Compound & Space group & Case & Method & Remark & E − E(Pmm2 ordering) [meV atom⁻¹] \\
\hline
ordered Ga$_{0.5}$Al$_{0.5}$As$_{0.25}$Sb$_{0.75}$ & Fmm2 & Aem2 order & r2SCAN50 & doubtful: it includes the strain energy of another functional's geometry & -4.163 \\